First-principles data

HSE06 run on zinc blende ZnS, Al_{Zn}-Cl_{S} associate (remark: the host may rearrange around Al_Zn–Cl_S(0)) finished: total magnetic moment in charge state 0 = 0 μ_B
r2SCAN run on ScHf2Co9 (R-3m) finished: DOS(E_F) = 0.98 per eV per atom